DFT results

We ran r²SCAN on CsRbMg2Bi2 (space group P4mm) and found that its volume of the unit cell (6 atoms) is 225.4 Å³.
When Ba9 H1 In4 (space group I4/m) is calculated with r2SCAN+rVV10, the volume of the conventional unit cell (28 atoms) is 1145 Å³.
We ran PBE on B2 C1 Ni2 Tm1 (space group I4/mmm) and found that its volume of the conventional unit cell (12 atoms) is 129.7 Å³.
We ran r²SCAN on As7 Ge1 Zr4 (space group Pm) and found that its volume of the conventional unit cell is 229.3 Å³ and its number of atoms in the cell is 12.
When Ba1 Bi2 Ca4 O2 (space group Pmm2) is calculated with PBEsol, the conventional cell volume is 231.4 Å³, the number of atoms in the cell is 9 and the volume per atom is 25.71 Å³.
When As2 Au4 Ba1 (space group C2/m) is calculated with r2SCAN+SOC, the cell volume is 344.5 Å³ and the number of atoms in the cell is 14.
We ran r²SCAN on Cr1 Hf6 Os1 Ru4 (space group Immm) (remark: doubtful) and found that its unit cell volume (Z = 2) is 406.3 Å³ and its volume per atom is 16.93 Å³.
When Ag2 Br2 I2 Zn1 (space group P1) is calculated with PET-OMat-S (machine-learned potential), the cell volume V (Z = 1) is 242.5 Å³.